With r2SCAN+rVV10, we obtain for Y₄Sb₂AsS (P2/m, no. 10) an elastic constant C11 of 137 GPa, an elastic constant C12 of 38.0 GPa, an elastic constant C13 of 53.5 GPa, an elastic constant C22 of 137 GPa, an elastic constant C23 of 53.5 GPa and an elastic constant C33 of 126 GPa.
Calculations on the rhodium platinum boride Rh₄PtB₂ (Ima2, no. 46) with r2SCAN yield a Bader partial charge averaged over Rh sites of -0.05 e, a Bader partial charge averaged over Pt sites of -0.40 e and a Bader partial charge averaged over B sites of 0.30 e.